First-principles data

alpha-quartz silica (P3221), magnesium-arsenic pair (MgSi–AsSi); r²SCAN (remark: As_Si–Mg_Si(-3) has rearranged away from the named sites; the host may rearrange around As_Si–Mg_Si(-3); As_Si–Mg_Si(-3) may not be converged); binding energy (positive if they attract) (As_Si(-1) + Mg_Si(-2) → As_Si–Mg_Si(-3)): -1.44 eV
AuLa4AsSe2 (P2/m); r2SCAN+rVV10; energy of formation: -1.8 eV/atom
Pu2MnRb2Se6 (C2/m); r2SCAN+rVV10; energy of formation: -1.5 eV/atom
α-SrCN2 (Pnma); r²SCAN; r2SCAN gap without the coupling: 4.01 eV
Ca2NbVO6 (P21/c); r2SCAN+U; electron mass (at 2° from the normal to the ab plane): 0.89 m_e; electron mass (along b): 1.4 m_e; electron mass (at 2° from a): 1.5 m_e
AlInO3 (R3m); LDA; elastic constant C33: 347.8 GPa; elastic constant C44: 109.3 GPa; Poisson's ratio (Hill average): 0.305; longitudinal speed of sound in a polycrystal: 7.459 km/s; transverse speed of sound in a polycrystal: 3.948 km/s; elastic Debye temperature: 595.5 K
BaO3 (Aea2); r²SCAN; electron mass (along b): 1.2 m_e; electron mass (along c): 1.2 m_e; electron mass (along a): 2.0 m_e
cubic CdSe(110)/Sr2SnS4(100) interface; r2SCAN+rVV10 with HSE06 band edges; valence offset (film less substrate): 0.88 eV; conduction offset (film less substrate): -1.32 eV